Calculated properties

crystal & symmetry & method & remark & result \\
\hline
ScMo$_2$ & P4/nmm & r²SCAN & - & unit cell volume 108.8 Å³; number of formula units Z 2; volume per atom 18.13 Å³ \\
NaZnMoO$_4$(OH) & Pnma & r2SCAN+rVV10 & - & unit cell volume 434.2 Å³; number of atoms in the cell 36 \\
BePb$_3$S$_2$Se$_2$ & R3m & r²SCAN & - & unit cell volume (hexagonal axes, Z = 3) 717.5 Å³ \\
HfCoSi & F$\bar{4}$3m & GGA-PBEsol & - & unit cell volume (Z = 4) 187.0 Å³ \\
Na$_3$Ce$_3$InS$_8$ & R$\bar{3}$m & r2SCAN+rVV10 & - & unit cell volume (hexagonal axes) 1112 Å³; number of atoms in the cell 45 \\
CaAuLi & Imm2 & LDA & - & unit cell volume (Z = 4) 243.6 Å³ \\
WMoS4 & Cm & MACE-MPA-0+D3(BJ) (machine-learned potential) & - & unit cell volume 422.6 Å³; number of formula units Z 4 \\
Ca$_3$ReH$_7$ & P6$_3$/mmc & GGA-PBE & - & unit cell volume 289.8 Å³; number of formula units Z 2 \\
Cs$_2$Te$_3$ & Cmc2$_1$ & MACE-MPA-0 (machine-learned potential) & doubtful: it relaxed to a cell whose proportions differ from the given one's by over 8% & unit cell volume 990.7 Å³; number of atoms in the cell 20 \\
Hf$_2$Co$_3$Zn & P$\bar{3}$m1 & r²SCAN & - & unit cell volume 169.0 Å³; number of formula units Z 2; volume per atom 14.08 Å³ \\
AsP$_3$ & P$\bar{1}$ & rVV10 & - & unit cell volume 172.5 Å³; number of formula units Z 2 \\
RbCaSb & P6$_3$/mmc & r2SCAN+rVV10 & - & unit cell volume (Z = 2) 199.5 Å³; volume per atom 33.25 Å³ \\
YZnAsO & P4/nmm & r2SCAN+rVV10 & - & unit cell volume 135.8 Å³; number of atoms in the cell 8 \\
HfNbC & R3m & SCAN & - & unit cell volume (hexagonal axes) 135.7 Å³; number of formula units Z 3 \\
GaAl$_3$O$_6$ & R$\bar{3}$ & MACE-MPA-0+D3(BJ) (machine-learned potential) & - & unit cell volume (hexagonal axes, 30 atoms) 284.0 Å³ \\
CaTlSeI & R3m & r2SCAN+rVV10 & - & unit cell volume (hexagonal axes) 401.0 Å³; number of formula units Z 3 \\